Calculated properties

Al4O7Sn in Pmn21 was studied in r2SCAN, where its vibrational entropy (50 K) equals 13 J/(mol K), its vibrational entropy (100 K) equals 49 J/(mol K), its vibrational entropy (200 K) equals 126 J/(mol K), its vibrational entropy (298 K) equals 197 J/(mol K), its vibrational entropy (600 K) equals 362 J/(mol K) and its vibrational entropy (1000 K) equals 504 J/(mol K).

Al5Ba4CaSn in P-6m2 was studied in r2SCAN, where its energy above hull equals 12 meV/atom, its cohesive energy equals 3.30 eV/atom, its states at Fermi level equals 0.22 per eV per atom, its unenhanced Sommerfeld coefficient equals 5.7 mJ/(mol K²), its density equals 4.14 g/cm³ and its formation energy with spin-orbit coupling equals -0.438 eV/atom.

Br8Pu3Tl in R-3m was studied in r²SCAN+rVV10, where its energy above hull equals 101 meV/atom, its cohesive energy equals 3.79 eV/atom, its states at Fermi level equals 0.60 per eV per atom, its unenhanced Sommerfeld coefficient equals 16.9 mJ/(mol K²), its density equals 5.34 g/cm³ and its formation energy with spin-orbit coupling equals -1.604 eV/atom.

CrO6ScV2 in P1 was studied in r²SCAN+U, where its vibrational entropy (50 K) equals 3 J/(mol K), its vibrational entropy (100 K) equals 23 J/(mol K), its vibrational entropy (200 K) equals 88 J/(mol K), its vibrational entropy (298 K) equals 152 J/(mol K), its vibrational entropy (600 K) equals 300 J/(mol K) and its vibrational entropy (1000 K) equals 421 J/(mol K).